We ran r²SCAN+U on Cs2AcPu3O12 in C2/m, monoclinic and found that its energy above the ground-state hull is 9 meV atom⁻¹ and its ρ_calc is 7.36 g/cm3. When C6H14CuN4O12 in P-1 is calculated with r²SCAN+rVV10, the energy above the ground-state hull is 70 meV atom⁻¹, the energy of cohesion is 4.55 eV atom⁻¹ and the ρ_calc is 2.08 g/cm3.